DFT results

r²SCAN+U+rVV10 gives triclinic MoO<sub>3</sub>·2H<sub>2</sub>O (space group #1) a unit cell volume (10 atoms) of 106.6 Å³.
PBE+D3 gives hexagonal perovskite Ba<sub>5</sub>Nb<sub>4</sub>O<sub>15</sub> a unit cell volume of 344.4 Å³ and a number of formula units Z of 1.
PET-OMAD-S+D3(BJ) (machine-learned potential) gives 1T-ZrS2 (space group P-3m1) a conventional cell volume of 61.28 Å³, a number of atoms in the cell of 3 and a volume per atom of 20.43 Å³.
PET-MAD-S 1.6 (machine-learned potential) predicts that cadmium tin diphosphide chalcopyrite has a conventional cell volume (Z = 4) of 408.6 Å³ and a volume per atom of 25.54 Å³.